Computed values

optB88-vdW run on Rb4ClBr3 (Pm-3m) finished: lowest zone-center optical phonon frequency (negative if imaginary) = 28.74 cm-1
r2SCAN+rVV10 with HSE06 band edges run on InGeSe (R-3m), N_{Se} center, in the growth environment that most promotes this defect finished: formation energy (E_F = E_g/2) = 2.09 eV